VB3(10-11) (R-3m), B-terminated, with B and B beneath by r2SCAN -> outward displacement of the outermost B atoms relative to the slab centre -0.02 Å